Computed values

Compound & Space group & Theory & Absorption cross section per unit volume of a small sphere in water from 400 to 700 nm [μm²/μm³] & Absorption cross section per unit volume of a small sphere in water from 700 to 1350 nm [μm²/μm³] \\
\hline
In3Sn3Se8 & R-3m & r2SCAN+rVV10 & 7.9 & 3.8 \\